First-principles data

r²SCAN gives Ag5Ca2 [Ibam, #72] a PDOS(EF) of calcium 3d orbitals per eV per atom of Ca of 0.46 and a PDOS(EF) of silver 4d orbitals per eV per atom of Ag of 0.032.

r²SCAN gives Pt3Ag2 [P-3m1] an absorptive part of the interband relative permittivity at 0.5 eV of 59, an absorptive part of the interband relative permittivity at 0.75 eV of 70, an absorptive part of the interband relative permittivity at 1 eV of 37, an absorptive part of the interband relative permittivity at 1.25 eV of 26, an absorptive part of the interband relative permittivity at 1.5 eV of 22 and an absorptive part of the interband relative permittivity at 2 eV of 14.